Calculated properties

compound & symmetry & case & theory & adsorption energy of whole H2 in r2SCAN [eV] \\
\hline
As$_{4}$CrFe$_{3}$ & Pm, monoclinic & (101) slab & r2SCAN & -0.11 \\
SiTeY$_{2}$ & R-3m, rhombohedral & (10-14) slab & r2SCAN & -0.18 \\
CaO$_{4}$Ru & Pbcn, orthorhombic & (111) slab & r2SCAN & -0.12 \\